Calculations on O7 S1 Ti2 [P2/c] with r²SCAN+rVV10 yield a total spin moment per formula unit of 0.00 μB.
With GGA-PBE, we obtain for penroseite (nickel diselenide) a total magnetic moment of 0.00 μB/formula unit.
With SOGGA11, we obtain for quaternary Heusler MnRhCoSn [F-43m] a total spin moment of 5.03 μB per formula unit.
Calculations on Ca1 S2 Sr1 [P4/mmm] with HSEsol yield a total spin moment per formula unit of 0.00 μB.
Calculations on I1 Lu3 O4 [R-3m] with r2SCAN meta-GGA yield a magnetic moment per formula unit of 0.00 μB.
With r2SCAN meta-GGA, we obtain for Pd3 S2 Tl2 [R-3m] a net magnetic moment of 0.00 μB/formula unit.
With HSE06 hybrid DFT, we obtain for rock-salt CaO [Fm-3m] a total magnetic moment of 0.00 μB per formula unit.
With GGA-PBEsol, we obtain for VCo4H5 [I4/m] a magnetic moment of 1.49 μB per formula unit.
With r2SCAN meta-GGA, we obtain for B1 Mn6 Si2 [P-62m] a net moment of 17.68 μB per formula unit.
With r²SCANh, we obtain for magnesium orthotitanate [P4₁22] a net moment of 0.00 μB per formula unit.
With r2SCAN meta-GGA, we obtain for iron platinum [Pmma] a magnetic moment per formula unit of 0.00 μB.
With r²SCAN+rVV10, we obtain for Am1 Cl6 Cu1 Rb2 [C2/m] a net moment of 0.00 μB per formula unit.
Calculations on RbFeTe2 [C2/c] with DFT-LDA yield a net moment per formula unit of 0.00 μB.
Calculations on K3 Mn2 O12 Sb3 [P1] with r²SCAN+U yield a net magnetic moment of 0.00 μB/formula unit.
Calculations on Ge1 Li1 O5 Ta1 [C2/c] with r2SCAN meta-GGA yield a magnetic moment per formula unit of 0.00 μB.
Calculations on NaAlSnS4 [I-4] with r2SCAN meta-GGA yield a total magnetic moment of 0.00 μB per formula unit.
Calculations on Li1 O8 Sb3 [Cmmm] with r²SCAN+rVV10 yield a total spin moment of 0.00 μB per formula unit.
Calculations on (NO2)8Ir(AsF6)7F6 [P-1] with r²SCAN+rVV10 (remark: the magnetic order is undecided) yield a net magnetic moment of 2.00 μB per formula unit.
With GGA-PBEsol, we obtain for Co6 Ir1 Ni5 [Cmmm] a net moment of 13.74 μB per formula unit.
Calculations on SbInNi2O6 [R3] with SCAN yield a total spin moment of 0.00 μB/formula unit.
Calculations on cubic perovskite rubidium manganese fluoride with PBE+D3 (remark: in its own antiferromagnetic order) yield a magnetic moment per formula unit of 0.00 μB.
Calculations on Co4 Mn1 Mo3 [I4/mmm] with GGA-PBEsol (remark: doubtful; another spin order may be lower) yield a net magnetic moment per formula unit of 1.00 μB.
Calculations on Ba2Gd2O5 [R-3m] with r2SCAN meta-GGA yield a net magnetic moment of 0.00 μB per formula unit.
Calculations on Ge5 S1 Se1 Te3 [R3m] with r²SCAN+rVV10 yield a total spin moment per formula unit of 0.00 μB.